Simulation summary

| formula | space group | theory | remark | net magnetisation per formula unit [μ_B] |
|---|---|---|---|---|
| CeAl2 (cerium dialuminide) | Fd-3m | B3LYP | - | 1.08 |
| barium cerium molybdenum oxide Ba2CeMoO6 | I4/m | r2SCAN+U | - | 0.00 |
| copper gallium oxide Cu2GaO4 | Imma | r2SCAN+U+rVV10 | - | 0.00 |
| Ta3Te4 | P63/m | r2SCAN+rVV10 | - | 0.00 |
| Ta2SiO6 | P4_2/mnm | r2SCAN | - | 0.00 |
| thallium scandium sulfide TlScS2 | P6_3/mmc | r2SCAN+rVV10 | - | 0.00 |
| PbSe2 (lead diselenide) | P-3m1 | vdW-DF3-opt2 | - | 0.00 |
| scandium iridium phosphide Sc5Ir19P12 | P-62m | r2SCAN | - | 0.00 |
| YReNi4 intermetallic | F-43m | r2SCAN+rVV10 | another spin order may be lower | 4.04 |
| NiAsO3 | R3c | PBEsol | not the ground state | 1.74 |
| MnNi9Sb2 | P4/mmm | r2SCAN | - | 6.17 |
| Ti4V2Ga3 intermetallic | C2/m | r2SCAN | - | 0.00 |
| Li2Si3O7 (lithium trisilicate) | C2 | r2SCAN | - | 0.00 |
| ThZr3Ni2 intermetallic | Fmm2 | r2SCAN | - | 0.00 |
| lithium zinc indium sulfide Li2ZnIn2S5 | P-1 | r2SCAN | - | 0.00 |
| bismuth aluminum oxide BiAlO4 | I4_1md | r2SCAN+rVV10 | - | 0.00 |